[r2SCAN+U] magnesium cobalt oxide (Mg₂Co₃O₈) (space group P1̄): vibrational free energy (50 K) = 81 meV/atom, vibrational free energy (100 K) = 80 meV/atom, vibrational free energy (200 K) = 75 meV/atom, vibrational free energy (298 K) = 65 meV/atom, vibrational free energy (600 K) = -1 meV/atom, vibrational free energy (1000 K) = -143 meV/atom
[DFT (r2SCAN)] Y₅Rh₄In intermetallic (space group P4/mmm): shear modulus = 33.1 GPa, Young's modulus = 89.2 GPa, Poisson ratio = 0.35, density = 7.57 g/cm³, hydrostatic bulk modulus = 96.3 GPa, universal anisotropy index = 0.31
[hybrid DFT (HSE06)] lithium barium plutonium oxide (LiBaPuO₅) (space group C2/c): computed band gap = 3.12 eV
[DFT (r2SCAN)] La3AcZr4O14 (space group R-3m): mean electron effective mass = 1.30 m_e
[DFT (r2SCAN)] Mg2Cu2Ge (space group C2/c): unscreened plasma energy of free electrons = 4.96 eV, least unscreened plasma energy over polarisations = 3.90 eV, lowest plasmon = 13.82 eV, plasmonic quality −ε1/ε2 at 633 nm = 0.14, sunlight absorbed by an opaque piece = 36 %, daylight through a 10 nm film = 21 %
[DFT (r2SCAN)] CrPd3Pt4 (space group I4/mmm): interband ε2 (3 eV) = 12, interband ε2 (5 eV) = 4.8
[DFT (LDA)] Al₂InNP₂ (space group Cm): formation energy = -0.60 eV/atom
[r2SCAN+rVV10] thallium zinc indium sulfide (TlZnInS₃) (space group P2₁/m): electron density of states mass = 0.99 m_e, effective density of conduction states at 300 K = 2.5e+19 per cm³, distance to the next conduction band = 0.00 eV, hole mass = 0.82 m_e, hole density of states mass = 2.7 m_e, effective density of valence states at 300 K = 1.1e+20 per cm³